the study of a defect (r2SCAN, along one configuration coordinate) run on Sr2HfO4 (strontium hafnium oxide) (P42/ncm, tetragonal), indium-on-strontium substitution (In_Sr) finished: FWHM of the defect emission band at room temperature = 0.71 eV, defect electron-phonon coupling strength (Huang-Rhys S) = 39.1